Simulation summary

rock-salt zirconium monoxide was studied in PET-OMat-S (machine-learned potential), where its cell volume V equals 97.59 Å³ and its number of formula units Z equals 4.
Within PET-OMat-S (machine-learned potential), hexagonal diamond Sn in P63/mmc is found to have a cell volume V (4 atoms) of 147.1 Å³ and a volume per atom of 36.79 Å³.
HgO (mercuric oxide) in P3_221 was studied in PBE+D3, where its cell volume V (Z = 3) equals 95.91 Å³.
Within HSEsol, Ag6Re2O8TeSe in P2_1 is found to have a cell volume V of 700.6 Å³, a number of atoms in the cell of 36 and a volume per atom of 19.46 Å³.
Within GGA-PBEsol, Zr6Cr in R-3 is found to have a cell volume V (hexagonal axes, 21 atoms) of 428.9 Å³ and a volume per atom of 20.42 Å³.
CuSi2N3 in Cmc21 was studied in r2SCAN+rVV10, where its cell volume V (Z = 4) equals 235.7 Å³.
Within r²SCAN, Pb6As2S11 in P-3 is found to have a cell volume V of 585.0 Å³ and a number of atoms in the cell of 19.
Ca6TiO8 in Fm-3m was studied in HSE, where its cell volume V equals 835.8 Å³ and its number of formula units Z equals 4.